With HSE06, we obtain for a (112̄0) slab of CsScS₂ (cesium scandium sulfide) (R3m) (9.6 Å film) a mean distance to the nearest neighbour of 2.708 Å, a distance between the film's outermost nuclei of 9.563 Å and a shortest distance between two atoms of 2.417 Å.